Calculated properties

Au4Ge4Bi3Sb [P3m1, #156] was studied in r2SCAN, where its unit cell volume (Z = 1) equals 277.6 Å³.

Within r2SCAN, HfTaC2 [R-3m] is found to have a unit cell volume (hexagonal axes, Z = 3) of 140.6 Å³.

Ru2Ba2O7 [Fd-3m, #227] was studied in r2SCAN, where its cell volume V equals 1233 Å³ and its number of formula units Z equals 8.

Within r2SCAN, Ge4N4SO [Cm, #8] is found to have a volume of the unit cell of 291.9 Å³ and a number of formula units Z of 2.